formula; symmetry; method; result
HgPt2S3; P-3m1; r2SCAN; "unit-cell volume (12 atoms) 232.8 Å³; volume per atom 19.40 Å³"
NdNiO3; No. 62; r2SCAN; "unit cell volume 220.8 Å³; number of formula units Z 4"
C14H14Cl2N2OHg; P-1; rVV10; "unit cell volume 739.1 Å³; number of formula units Z 2; volume per atom 10.87 Å³"
SrMnS3; No. 186; PBE; "unit cell volume 209.3 Å³; number of formula units Z 2"
Nb2Mn3Si; R-3m; OFR2; cell volume V (hexagonal axes, Z = 3) 235.9 Å³
Cu2CoBr4; No. 121; r2SCAN+rVV10; volume of the unit cell (14 atoms) 338.6 Å³
Tl3In2P3S3; No. 25; PBEsol; "cell volume V 300.3 Å³; number of atoms in the cell 11"
Ni3Au2Bi; No. 187; r2SCAN; unit cell volume (Z = 1) 100.6 Å³
Y6In5Al; No. 65; r2SCAN; "unit cell volume 623.3 Å³; number of atoms in the cell 24"
Co3RhSi2; No. 31; r2SCAN; "volume of the unit cell (Z = 2) 135.4 Å³; volume per atom 11.28 Å³"
Cu2MnSiSe4; No. 121; r2SCAN; cell volume (Z = 2) 346.4 Å³
GeAl2; No. 164; PBEsol; "unit-cell volume (Z = 1) 50.66 Å³; volume per atom 16.89 Å³"